DFT results

Crystal & Space group & Method & Result \\
\hline
tetragonal BaIr2GeAs & I4mm & r²SCAN & energy above hull 0.0 meV/atom; cohesive energy 5.35 eV/atom; states at Fermi level 0.40 per eV per atom; unenhanced Sommerfeld coefficient 4.75 mJ/(mol K²); density 10.23 g/cm³; formation energy with spin-orbit coupling -0.716 eV/atom \\
tetragonal zirconium copper germanide (Zr4CuGe) & P4/mcc & r²SCAN & energy above hull 42 meV/atom; cohesive energy 5.51 eV/atom; states at Fermi level 1.09 per eV per atom; unenhanced Sommerfeld coefficient 15.42 mJ/(mol K²); density 7.05 g/cm³ \\